DFT results

| Formula | Space group | Theory | Oxygen 2p occupation number per atom | Occupied O 2p band center relative to the valence band maximum [eV] |
|---|---|---|---|---|
| Bi2O2(SeO4) | Ccce, no. 68 | r2SCAN meta-GGA | 4.9 | -2.65 |